Computed values

formula  space group  case  method  adsorption energy of CO by r2SCAN [eV]
RePt₃  R3̄m, No. 166  (0001)-oriented surface  DFT (r2SCAN)  -1.55